Calculated properties

Within SevenNet-l3i5 (machine-learned potential), tetragonal LaNaOS (space group P4/nmm) is found to have a cell volume V of 160.2 Å³, a number of formula units Z of 2 and a volume per atom of 20.02 Å³. Within r2SCAN+rVV10, tetragonal ordered In0.75Al0.25Bi (space group I-42m) is found to have a conventional cell volume of 579.5 Å³, a number of atoms in the cell of 16 and a volume per atom of 36.22 Å³. Within mBEEF, FrNa4Br5 (space group Immm) is found to have a unit cell volume (20 atoms) of 644.1 Å³. Within r2SCAN meta-GGA, cubic CuNiZnZr (space group F-43m) is found to have a cell volume of 228.2 Å³ and a number of formula units Z of 4.